Simulation summary

Crystal & Symmetry & Method & Remark & Result \\
\hline
BaSrAuSb & F-43m & DFT-PBEsol & - & elastic constant C$_{44}$ 16.93 GPa; polycrystalline Poisson's ratio ν (Hill average) 0.282; longitudinal sound speed in the polycrystalline material 3.051 km/s; isotropic aggregate V$_{S}$ 1.681 km/s; Debye temperature from elastic constants 176.8 K \\
Al6 Cu1 Ru3 & P3m1 & MACE-MPA-0 (machine-learned potential) & - & elastic constant C$_{44}$ 55.05 GPa; polycrystalline Poisson's ratio ν (Hill average) 0.295; longitudinal sound speed in the polycrystalline material 6.197 km/s; isotropic aggregate V$_{S}$ 3.341 km/s; Debye temperature from elastic constants 444.4 K \\
RhCo2Ir9 & P4/mmm & MACE-MPA-0 (machine-learned potential) & - & elastic constant C$_{44}$ 234.0 GPa; polycrystalline Poisson's ratio ν (Hill average) 0.264; longitudinal sound speed in the polycrystalline material 5.695 km/s; isotropic aggregate V$_{S}$ 3.224 km/s; Debye temperature from elastic constants 443.6 K \\
Ba1 Cu1 P1 & P-6m2 & DFT-PBEsol & - & elastic constant C$_{44}$ 35.84 GPa; polycrystalline Poisson's ratio ν (Hill average) 0.246; longitudinal sound speed in the polycrystalline material 4.586 km/s; isotropic aggregate V$_{S}$ 2.662 km/s; Debye temperature from elastic constants 312.3 K \\
C1 Fe1 Ga1 La2 & P4/mmm & PET-OMat-S (machine-learned potential) & - & elastic constant C$_{44}$ 32.09 GPa; polycrystalline Poisson's ratio ν (Hill average) 0.286; longitudinal sound speed in the polycrystalline material 4.566 km/s; isotropic aggregate V$_{S}$ 2.498 km/s; Debye temperature from elastic constants 299.1 K \\
C6 Nb2 Ti1 W3 & P4mm & PET-OMat-S (machine-learned potential) & - & elastic constant C$_{44}$ 135.0 GPa; polycrystalline Poisson's ratio ν (Hill average) 0.276; longitudinal sound speed in the polycrystalline material 6.932 km/s; isotropic aggregate V$_{S}$ 3.856 km/s; Debye temperature from elastic constants 578.8 K \\
GeHgS2 & P-3m1 & PET-OMAD-S (machine-learned potential) & - & elastic constant C$_{44}$ 3.43 GPa; polycrystalline Poisson's ratio ν (Hill average) 0.314 \\
Ag1 In2 Sn1 Sr1 & I4mm & SevenNet-0 (machine-learned potential) & - & elastic constant C$_{44}$ 5.42 GPa; polycrystalline Poisson's ratio ν (Hill average) 0.416; longitudinal sound speed in the polycrystalline material 2.713 km/s; isotropic aggregate V$_{S}$ 1.030 km/s; Debye temperature from elastic constants 114.4 K \\
Co1 Ta3 W2 & P4/mmm & SevenNet-l3i5 (machine-learned potential) & - & elastic constant C$_{44}$ 60.26 GPa; polycrystalline Poisson's ratio ν (Hill average) 0.400; longitudinal sound speed in the polycrystalline material 4.372 km/s; isotropic aggregate V$_{S}$ 1.785 km/s; Debye temperature from elastic constants 238.1 K \\
Ca1 Ge1 Mg1 & P6$_{3}$mc & PET-OMAD-S (machine-learned potential) & - & elastic constant C$_{44}$ 42.47 GPa; polycrystalline Poisson's ratio ν (Hill average) 0.183; longitudinal sound speed in the polycrystalline material 5.230 km/s; isotropic aggregate V$_{S}$ 3.259 km/s; Debye temperature from elastic constants 377.7 K \\
Bi1 Lu1 O2 S1 & P3m1 & PET-OMAD-S (machine-learned potential) & - & elastic constant C$_{44}$ 59.62 GPa; polycrystalline Poisson's ratio ν (Hill average) 0.255; longitudinal sound speed in the polycrystalline material 4.471 km/s; isotropic aggregate V$_{S}$ 2.562 km/s; Debye temperature from elastic constants 332.0 K \\
Ir1 La3 Ni2 Sn3 & P-62m & MACE-MPA-0 (machine-learned potential) & - & elastic constant C$_{44}$ 53.76 GPa; polycrystalline Poisson's ratio ν (Hill average) 0.296; longitudinal sound speed in the polycrystalline material 3.861 km/s; isotropic aggregate V$_{S}$ 2.079 km/s; Debye temperature from elastic constants 243.8 K \\
keutschite (AgCu$_{2}$AsS$_{4}$) & - & PET-OMAD-S (machine-learned potential) & - & elastic constant C$_{44}$ 28.62 GPa; polycrystalline Poisson's ratio ν (Hill average) 0.365; longitudinal sound speed in the polycrystalline material 4.695 km/s; isotropic aggregate V$_{S}$ 2.167 km/s; Debye temperature from elastic constants 272.6 K \\
Ir2 O6 Sr1 & P-31m & MACE-MPA-0 (machine-learned potential) & - & elastic constant C$_{44}$ 26.31 GPa; polycrystalline Poisson's ratio ν (Hill average) 0.339; longitudinal sound speed in the polycrystalline material 4.138 km/s; isotropic aggregate V$_{S}$ 2.045 km/s; Debye temperature from elastic constants 279.4 K \\
BaCaPdCd & R3m & DFT-HSE06 & - & elastic constant C$_{44}$ 11.08 GPa \\
C6 Nb1 Ta4 Ti1 & P3m1 & PET-MAD-S 1.6 (machine-learned potential) & - & elastic constant C$_{44}$ 204.1 GPa; polycrystalline Poisson's ratio ν (Hill average) 0.247; longitudinal sound speed in the polycrystalline material 6.156 km/s; isotropic aggregate V$_{S}$ 3.566 km/s; Debye temperature from elastic constants 530.2 K \\
Ba1 Cd2 O3 & P-3m1 & MACE-MPA-0 (machine-learned potential) & - & elastic constant C$_{44}$ 32.15 GPa; polycrystalline Poisson's ratio ν (Hill average) 0.367; longitudinal sound speed in the polycrystalline material 4.330 km/s; isotropic aggregate V$_{S}$ 1.985 km/s; Debye temperature from elastic constants 264.3 K \\
CuGaGe2O6 & R3 & SevenNet-l3i5 (machine-learned potential) & - & elastic constant C$_{44}$ 27.35 GPa; polycrystalline Poisson's ratio ν (Hill average) 0.336; longitudinal sound speed in the polycrystalline material 5.942 km/s; isotropic aggregate V$_{S}$ 2.957 km/s; Debye temperature from elastic constants 455.7 K \\
Cd1 Cu6 Si1 & P-6m2 & PET-MAD-S 1.6 (machine-learned potential) & - & elastic constant C$_{44}$ 46.77 GPa; polycrystalline Poisson's ratio ν (Hill average) 0.334; longitudinal sound speed in the polycrystalline material 4.739 km/s; isotropic aggregate V$_{S}$ 2.366 km/s; Debye temperature from elastic constants 339.6 K \\
Ti7TaC4 & R3m & GFN1-xTB (tight binding) & - & elastic constant C$_{44}$ 94.85 GPa; polycrystalline Poisson's ratio ν (Hill average) 0.297; longitudinal sound speed in the polycrystalline material 7.115 km/s; isotropic aggregate V$_{S}$ 3.824 km/s; Debye temperature from elastic constants 557.6 K \\
LaTlS2 & R3m & PET-OMAD-S (machine-learned potential) & - & elastic constant C$_{44}$ 15.46 GPa; polycrystalline Poisson's ratio ν (Hill average) 0.367; longitudinal sound speed in the polycrystalline material 3.227 km/s; isotropic aggregate V$_{S}$ 1.479 km/s; Debye temperature from elastic constants 163.7 K \\
Au1 Ir1 La1 & P-6m2 & GAM & doubtful: it relaxed to a cell whose proportions differ from the given one's by over 8% & elastic constant C$_{44}$ 23.33 GPa; Drude plasma energy ħω_p averaged over directions 2.857 eV; basal-plane Drude plasma energy ħω_p 3.231 eV; c-axis Drude plasma frequency 1.900 eV; ρ$_{0λ}$ averaged over transport directions 20.49 10⁻¹⁶ Ω m²; ρλ perpendicular to the c-axis 16.09 10⁻¹⁶ Ω m² \\
Hf2 S5 Se1 Sn1 & P3m1 & PET-OMat-S+D3(BJ) (machine-learned potential) & - & elastic constant C$_{44}$ 12.64 GPa; polycrystalline Poisson's ratio ν (Hill average) 0.231 \\
Al1 Fe3 Nb2 & P6$_{3}$/mmc & PET-OMat-S (machine-learned potential) & - & elastic constant C$_{44}$ 65.89 GPa; highest zone-center phonon frequency of the computed cell 421.7 cm⁻¹; polycrystalline Poisson's ratio ν (Hill average) 0.290; longitudinal sound speed in the polycrystalline material 6.247 km/s; isotropic aggregate V$_{S}$ 3.399 km/s; Debye temperature from elastic constants 471.6 K \\
MgLa2HfO6 & R-3 & PET-OMAD-S (machine-learned potential) & - & elastic constant C$_{44}$ 59.61 GPa; polycrystalline Poisson's ratio ν (Hill average) 0.262; longitudinal sound speed in the polycrystalline material 5.253 km/s; isotropic aggregate V$_{S}$ 2.984 km/s; Debye temperature from elastic constants 417.9 K \\
RbCsHgTe & F-43m & AM05 & - & elastic constant C$_{44}$ 11.35 GPa; polycrystalline Poisson's ratio ν (Hill average) 0.286; longitudinal sound speed in the polycrystalline material 2.119 km/s; isotropic aggregate V$_{S}$ 1.161 km/s; Debye temperature from elastic constants 112.0 K \\
Al1 Au1 La1 Si2 & I4mm & PET-OMat-S (machine-learned potential) & - & elastic constant C$_{44}$ 44.49 GPa; polycrystalline Poisson's ratio ν (Hill average) 0.342; longitudinal sound speed in the polycrystalline material 4.398 km/s; isotropic aggregate V$_{S}$ 2.156 km/s; Debye temperature from elastic constants 265.2 K \\
Co1 Fe1 Si1 V1 & P4$_{2}$22 & PET-OMat-S (machine-learned potential) & - & elastic constant C$_{44}$ 117.2 GPa; polycrystalline Poisson's ratio ν (Hill average) 0.303; longitudinal sound speed in the polycrystalline material 6.863 km/s; isotropic aggregate V$_{S}$ 3.645 km/s; Debye temperature from elastic constants 539.8 K \\
As1 Br1 C1 & R3m & DFT (LDA) & - & elastic constant C$_{44}$ 1.37 GPa \\
F5 In4 Li1 & I4/m & SevenNet-0+D3(BJ) (machine-learned potential) & - & elastic constant C$_{44}$ 16.47 GPa; polycrystalline Poisson's ratio ν (Hill average) 0.397; longitudinal sound speed in the polycrystalline material 3.056 km/s; isotropic aggregate V$_{S}$ 1.265 km/s; Debye temperature from elastic constants 167.8 K \\
HgZn3Se3Te & P3m1 & PET-OMat-S (machine-learned potential) & - & elastic constant C$_{44}$ 17.72 GPa; polycrystalline Poisson's ratio ν (Hill average) 0.319; longitudinal sound speed in the polycrystalline material 3.485 km/s; isotropic aggregate V$_{S}$ 1.795 km/s; Debye temperature from elastic constants 200.3 K \\
Ba2 Cs1 I1 O6 & R3 & SevenNet-0 (machine-learned potential) & - & elastic constant C$_{44}$ 14.65 GPa; highest zone-center phonon frequency of the computed cell 651.4 cm⁻¹; polycrystalline Poisson's ratio ν (Hill average) 0.323; longitudinal sound speed in the polycrystalline material 3.764 km/s; isotropic aggregate V$_{S}$ 1.923 km/s; Debye temperature from elastic constants 231.7 K \\